First-principles data

r2SCAN predicts that Ca2CuRuO6 (P2_1/c, no. 14) has an elastic constant (C44) of 97.7 GPa, an elastic constant (C55) of 77.2 GPa, an elastic constant (C66) of 64.6 GPa, an elastic constant (C15) of 4.9 GPa, an elastic constant (C25) of -0.7 GPa and an elastic constant (C35) of 1.0 GPa.

r2SCAN gives TiPt4Al3 (Pmma, no. 51) an absorption of a small sphere in water (400 to 700 nm) of 14 μm²/μm³ and an absorption of a small sphere in water (700 to 1350 nm) of 4.7 μm²/μm³.

r²SCAN+rVV10 predicts that the (101) facet of In3AsP2 (Cc, no. 9) (terminated by In3AsP2 over In3AsP2, from the bulk band edges) has a surface ionization energy of 5.29 eV.

SevenNet-0 (machine-learned potential) gives Cs2NaNbOH5 (I4mm, no. 107) an elastic constant C44 of 8.39 GPa, a Poisson's ratio (Hill average) of 0.285, a longitudinal speed of sound in a polycrystal of 2.415 km/s, a transverse speed of sound in a polycrystal of 1.323 km/s and an elastic Debye temperature of 161.0 K.

r2SCAN predicts that BaIn2Ga2 (I4/mmm) has a bulk modulus of 44 GPa.

r2SCAN predicts that Hf4MnPd3 (P4/mmm, no. 123) has a nearest neighbours (Hf–Mn) of 2.73 Å and a nearest neighbours (Hf–Pd) of 2.86 Å.

r2SCAN predicts that L11 CuNi (R-3m, no. 166) has a lowest optical phonon at the zone centre (negative if imaginary) of 136.2 cm⁻¹.

r2SCAN predicts that BaPd2SnSb (P4/nmm, no. 129) has a reflectance (450 nm) of 39 %, a reflectance (550 nm) of 46 %, a reflectance (633 nm) of 58 % and a reflectance (650 nm) of 58 %.

TPSS predicts that TiMoGe4 (Pmn2_1, no. 31) has a volume of 16.2 Å³/atom.

r²SCAN with HSE06 band edges predicts that an As self-interstitial in chalcopyrite ZnSiAs2 (at the allowed chemical potentials that minimize its formation energy) has a formation energy with Fermi level at valence band top (charge -3) of 8.97 eV.

r2SCAN gives Y6Co2Te (Immm, no. 71) a spin polarisation at Fermi level of -9 %.

r²SCAN+rVV10 gives C6H12Cl6N8O2P6 (P-1, no. 2) an elastic constant (C45) of 2.7 GPa, an elastic constant (C46) of 1.9 GPa and an elastic constant (C56) of 3.5 GPa.